Computed values

When hexagonal C1 O4 Pu1 (P6_3/mmc) is calculated with r2SCAN+U, the Vzz(C) is 2.94 ×10²¹ V/m² and the asymmetry parameter of the electric field gradient at C is 0.03.

We ran r2SCAN+U on NaNiZr2F11 (C2/m) and found that its Vzz(Na) is 1.87 ×10²¹ V/m², its asymmetry parameter of the electric field gradient at Na is 0.07, its size of the Na NMR quadrupolar coupling CQ is 4.69 MHz, its max. NQR freq. (Na) is 2.35 MHz, its Vzz(Ni) is -0.93 ×10²¹ V/m² and its asymmetry parameter of the electric field gradient at Ni is 0.19.

We ran r²SCAN on monoclinic Ba2 O6 Pr1 Ru1 (C2/m) and found that its Vzz(Ba) is -3.05 ×10²¹ V/m², its asymmetry parameter of the electric field gradient at Ba is 0.73, its size of the Ba NMR quadrupolar coupling CQ is 17.4 MHz, its max. NQR freq. (Ba) is 9.44 MHz, its Vzz(Ru) is 0.32 ×10²¹ V/m² and its asymmetry parameter of the electric field gradient at Ru is 0.15.

We ran r²SCAN on tetragonal Ga1 Rh4 Si1 Zn2 (P4/mmm) and found that its Vzz(Si) is 0.09 ×10²¹ V/m² and its asymmetry parameter of the electric field gradient at Si is 0.00.